Computed values

SrCa$_2$HgF$_8$ (strontium calcium mercury fluoride) [Pmmm] | r2SCAN | conventional cell volume: 171.8 Å³ | number of formula units Z: 1
Ga$_3$F$_8$ (gallium fluoride) [Immm] | r2SCAN | cell volume (Z = 4): 647.2 Å³
Na$_3$NbOF$_6$ [P2$_1$2$_1$2$_1$] | r2SCAN | volume of the conventional unit cell (Z = 4): 540.8 Å³
NbVTi$_4$Si$_2$C$_8$ [Pm] | HSE06 | unit cell volume: 194.2 Å³ | number of atoms in the cell: 16 | volume per atom: 12.14 Å³